B2 NiAl in Pm-3m; r2SCAN; unit cell volume (2 atoms) 23.48 Å³; volume per atom 11.74 Å³
WIn2O3 in P1; r2SCAN; unit cell volume 1390 Å³; number of atoms in the cell 78; volume per atom 17.82 Å³
AgP3O8 in C2/m; TPSS; unit cell volume 313.0 Å³; number of formula units Z 2
BiFeTi3Sc3Sb in P-6; LDA (remark: doubtful); unit cell volume (9 atoms) 170.5 Å³
AgThAsO in P4/nmm; PBEsol; unit cell volume 141.1 Å³; number of formula units Z 2; volume per atom 17.63 Å³
Co4Fe3 in R3; r2SCAN; unit cell volume (hexagonal axes) 236.7 Å³; number of formula units Z 3; volume per atom 11.27 Å³
AlBiPAs in P3m1; r2SCAN; unit cell volume (12 atoms) 332.1 Å³
WHfSi4 in F222; r2SCAN; unit cell volume 353.3 Å³; number of atoms in the cell 24
CsRbNiCl5 in Imm2; r2SCAN; unit cell volume (16 atoms) 499.5 Å³
tetragonal barium metatitanate in P4mm; rigid-ion Morse (force field) (remark: doubtful); unit cell volume (5 atoms) 64.13 Å³
PbRaO3 in Pm-3m; r2SCAN; unit cell volume (Z = 1) 81.55 Å³
Ga3InN2As2 in Amm2; LDA; unit cell volume 273.5 Å³; number of atoms in the cell 16
Zr6CO2 in P-31m; r2SCAN; unit cell volume 146.3 Å³; number of atoms in the cell 9
CO2 (carbon dioxide) in Cmce; r²SCAN+D3(BJ); unit cell volume (12 atoms) 162.8 Å³
Zr4Cu4Si3GeAs4 in I-42m; SOGGA; unit cell volume 501.5 Å³; number of atoms in the cell 32
BiCu5Y2 in Cmcm; r2SCAN; unit cell volume 2990 Å³; number of formula units Z 20; volume per atom 18.69 Å³
Sb2Te3 in Pnma; revPBE+D3(BJ); unit cell volume (20 atoms) 624.6 Å³; volume per atom 31.23 Å³
Sr6SnPbNF in F-43m; LDA; unit cell volume 1064 Å³; number of atoms in the cell 40
AuAg4Pd4 in I4/mmm; r2SCAN; unit cell volume (18 atoms) 290.7 Å³
AlGa2Hf in I4/mmm; r2SCAN; unit cell volume (8 atoms) 133.7 Å³
CoV4Nb in F-43m; r2SCAN (remark: doubtful); unit cell volume 337.5 Å³; number of formula units Z 4; volume per atom 14.06 Å³
Ni2Ta in Fmmm; HISS; unit cell volume (12 atoms) 152.5 Å³; volume per atom 12.71 Å³
Zn3MgTe4 in P-43m; r2SCAN; unit cell volume 238.8 Å³; number of formula units Z 1; volume per atom 29.85 Å³
AuPd3Fe in C2/c; r2SCAN; unit cell volume 300.3 Å³; number of formula units Z 4